DFT results

tetragonal ordered MgS0.8Te0.2 [No. 119], -1% isotropic strain within the (001) plane by LDA → V/N 24.2 A^3/atom